DFT results

r2SCAN meta-GGA predicts that the Sc-Ir-Ag compound Sc$_4$IrAg$_3$ (R$\bar{3}$m, no. 166) has a plasma frequency of 4.16 eV, a rms Fermi velocity of 4.18 ×10⁵ m/s, a resistivity times mean free path of 12.9 ×10⁻¹⁶ Ω m², a lowest plasma frequency of 3.82 eV, a highest plasma frequency of 4.32 eV and a resistivity times mean free path along best axis of 12.0 ×10⁻¹⁶ Ω m².
r2SCAN meta-GGA gives the Ca-Gd-Ni-Al compound CaGdNi$_2$Al$_4$ (Amm2, no. 38) an electrons per atom (filled shells, Gd 5d) of 2.3, a band centre from the Fermi level (filled shells, Gd 5d) of -2.16 eV, an electrons per atom (filled shells, Gd 4f) of 7.0, a band centre from the Fermi level (filled shells, Gd 4f) of -5.26 eV, an electrons per atom (filled shells, Ni 3d) of 8.9 and a band centre from the Fermi level (filled shells, Ni 3d) of -2.12 eV.
r²SCAN + spin-orbit coupling gives In$_2$O$_5$P (P$\bar{1}$, no. 2) a valence spin splitting of 0.00 meV, a valence spin splitting coefficient α of 0.00 eV Å, a conduction spin splitting of 0.00 meV and a conduction spin splitting coefficient α of 0.00 eV Å.
MS0 gives Mg$_3$BN$_3$ (magnesium boron nitride) (P4/mmm, no. 123) ((001) plane strained biaxially by +1.6%, remaining dimensions unchanged) an energy relative to the unstrained cell of 4.471 meV/atom and a mean in-plane stress, positive in tension of 4.613 GPa.
DFT-LDA predicts that the Sr-Li-Sn compound SrLiSn (P$\bar{6}$m2, no. 187) has a formation energy of -0.60 eV/atom.
r2SCAN meta-GGA gives the Sc-Ni-Cu-Zn compound ScNiCuZn (F$\bar{4}$3m, no. 216) (remark: metallic, and in good metals electrons carry most of the heat) an electronic thermal conductivity by Wiedemann Franz at 300 K of 34 W/(m K), a bulk over shear modulus of 2.89, a longitudinal sound speed of 5.11 km/s, a transverse sound speed of 2.49 km/s, a mean sound speed of 2.80 km/s, a Debye temperature of 346 K and a minimum lattice thermal conductivity of 0.97 W/(m K).
r2SCAN meta-GGA predicts that SrLaSi$_4$ (strontium lanthanum silicide) (I$\bar{4}$m2, no. 119) has a resistivity from phonons at 300 K (in the basal plane) of 21.69 μΩ cm, a resistivity from phonons at 300 K (along c) of 66.23 μΩ cm, an electron-phonon coupling constant λ of 0.423 and an electrons' mean free path at 300 K of 8.196 nm.
r²SCAN+rVV10 predicts that HfHg$_3$Se$_2$Cl$_6$ (P$\bar{3}$m1, no. 164) has an energy above hull of 11 meV/atom, a cohesive energy of 3.12 eV/atom, a density of 5.61 g/cm³ and a formation energy with spin-orbit coupling of -1.270 eV/atom. In experiments on HfHg3Se2Cl6 (monoclinic), the density is 5.88 g/cm³ (calculated from X-ray cell).
r2SCAN meta-GGA gives the Ca-Ir-Sn compound Ca$_4$IrSn (C2/c, no. 15) a reflectance (450 nm) of 46 %, a reflectance (550 nm) of 45 %, a reflectance (633 nm) of 47 % and a reflectance (650 nm) of 48 %.
r²SCAN+D3(BJ) predicts that C4H5BrN2O (P-1) (-3% biaxial strain in the (001) plane) has a calculated smallest direct gap of 4.151 eV.
HISS predicts that Co substituting for Ru in Ti4RuNi3 (P4/mmm) (1 in 4) has a density of states within about 0.4 eV of the Fermi level of 0.596 states/eV per atom.
r²SCAN and r²SCAN+rVV10 gives AgCd$_2$InS$_4$ (silver cadmium indium sulfide) (I$\bar{4}$2m, no. 121) (remark: signs depend on the cell's orientation) an electrons' part of the Pockels coefficient (r63) of 1.44 pm/V and an electrons' part of the Pockels coefficient (r41) of 1.46 pm/V.
r²SCAN + spin-orbit coupling gives mobile electrons in monoclinic nickel diphosphide (remark: The undoped crystal's own electrons and holes change the coefficient by 10 μV/K or more up to 10¹⁸ per cm³ at 600 K and up to 10¹⁹ at 900 K, and the second set's often at heavier doping and lower temperature too. Those values hang on the gap, and on giving electrons and holes the same relaxation time. r2SCAN usually makes a gap too narrow) a Seebeck coefficient at 600 K (doping 1e+18 per cm³) of -314 μV/K, a Seebeck coefficient at 600 K (doping 1e+19 per cm³) of -321 μV/K, a Seebeck coefficient at 600 K (doping 1e+20 per cm³) of -161 μV/K and a Seebeck coefficient at 600 K (doping 1e+21 per cm³) of -87 μV/K.
r2SCAN meta-GGA gives Ti3Fe2Rh (P4/mmm) a mean Bader charge (Ti) of 1.30 e, a mean Bader charge (Fe) of -1.23 e and a mean Bader charge (Rh) of -1.44 e.
r²SCAN + spin-orbit coupling gives electrons in La3InO6 (Cmc21) a Seebeck coefficient at 600 K (doping 1e+18 per cm³) of -514 μV/K, a Seebeck coefficient at 600 K (doping 1e+19 per cm³) of -318 μV/K, a Seebeck coefficient at 600 K (doping 1e+20 per cm³) of -140 μV/K and a Seebeck coefficient at 600 K (doping 1e+21 per cm³) of -33 μV/K.
r2SCAN meta-GGA gives SrGa$_2$S$_4$ (strontium thiogallate) (Cccm, no. 66) (calculated at 600 K) a lattice thermal conductivity within one 100 nm grain (a) of 2.5 W/(m K), a lattice thermal conductivity within one 100 nm grain (b) of 1.0 W/(m K) and a lattice thermal conductivity within one 100 nm grain (c) of 0.94 W/(m K).